Computed values

AlAs4GaInSc (Pm) by DFT-LDA (remark: doubtful: it includes the strain energy of another functional's geometry) -> enthalpy of mixing ΔH_mix from the Amm2 end members In2GaAlAs4 and Sc2GaAlAs4 2.532 meV per atom